Computed values

r2SCAN predicts that Sc4GaAlO (space group Cmcm, No. 63) has a −ε′/ε″ (633 nm) of 0.06, a solar energy absorption of an opaque layer of 46 %, a luminous transmittance of a 10 nm thick film of 33 %, a hyperbolic window width of 0.00 eV and an absorptive part ε_2 of the interband dielectric function averaged from 800 to 2500 nm of 34.
r2SCAN predicts that Y2PtN2 (space group I4/mmm, No. 139) has a −ε′/ε″ (633 nm) of 0.29, a solar energy absorption of an opaque layer of 54 %, a luminous transmittance of a 10 nm thick film of 55 %, a hyperbolic window width of 0.00 eV and an absorptive part ε_2 of the interband dielectric function averaged from 800 to 2500 nm of 21.